Simulation summary

DFT (r2SCAN) gives ZnGa2Al4 (R-3m, #166) a DOS at E_F of 0.35 per eV per atom.
r2SCAN+rVV10 with HSE06 band edges predicts that a Sb interstitial in SrZn2Sb2 (P-3m1, #164) (growth conditions giving the lowest defect formation energy) (remark: further charges may be stable) has a formation energy at the VBM for charge state +1 of 2.87 eV, a formation energy at the VBM for charge state 0 of 3.04 eV and a formation energy at the VBM for charge state -1 of 3.19 eV.
DFT (r2SCAN) predicts that BaLa3Ru (Pmmm, #47) has an imaginary part of the interband dielectric function at 0.5 eV of 46, an imaginary part of the interband dielectric function at 0.75 eV of 42, an imaginary part of the interband dielectric function at 1 eV of 33, an imaginary part of the interband dielectric function at 1.25 eV of 23, an imaginary part of the interband dielectric function at 1.5 eV of 19 and an imaginary part of the interband dielectric function at 2 eV of 17.
DFT (r2SCAN) gives Fr5IrO6 (C2/m, #12) a magnetisation μ_0M of 0.083 T and a spin polarization P at the Fermi energy of 100 %.
r2SCAN shifted to the HSE06 gap predicts that CaBi2HfO6 (R3, #146) has a static index of refraction (electronic only) of 2.21, a high-frequency dielectric constant of 4.89, a n at 589 nm of 2.29, a long-wavelength birefringence of 0.041, a 589 nm birefringence of 0.051 and an Abbe number of 22.
DFT-PBEsol predicts that Mg3AlGaO6 (R3m, #160) (remark: doubtful) has a harmonic average of the effective mass of holes over crystal directions of 4.307 m_0.
DFT (r2SCAN) predicts that the (100) surface of La3Pd4Zn4 (Immm) (ending in La3Pd4Zn4 over La3Pd4Zn4) has a WF of 3.47 eV.
r2SCAN+rVV10 predicts that BaHgGeS4 (Ama2, #40) has an electron DOS effective mass of 0.56 m_0, an effective density of states for electrons at room temperature of 1.1e+19 cm⁻³, a CB1–CB2 separation of 0.63 eV, an effective hole mass of 0.94 m_0, a hole density-of-states effective mass of 1.2 m_0 and an effective density of states for holes at room temperature of 3.4e+19 cm⁻³.